With Boltzmann equation in the hybrid HSE06, with Te's mass set to 19, we obtain for HfSbTe in Immm (temperature: 300, mass of: Te, mass: 19.0) (remark: without scattering by electrons; metallic, and in good metals electrons carry most of the heat; the lattice part leaves out scattering by electrons, so may be too high) a mean lattice thermal conductivity at 300 K by the Boltzmann equation in HSE06, with one element's mass changed of 14.22 W/(m K), a lattice thermal conductivity in its best direction at 300 K by the Boltzmann equation in HSE06, with one element's mass changed of 17.48 W/(m K), a lattice thermal conductivity in its worst direction at 300 K by the Boltzmann equation in HSE06, with one element's mass changed of 10.07 W/(m K), a ratio of the best direction's lattice thermal conductivity to the worst's at 300 K by the Boltzmann equation in HSE06, with one element's mass changed of 1.74, a mean lattice thermal conductivity with one isotope of each element at 300 K by the Boltzmann equation in HSE06, with one element's mass changed of 14.63 W/(m K) and a lattice thermal conductivity along a at 300 K by the Boltzmann equation in HSE06, with one element's mass changed of 17.48 W/(m K).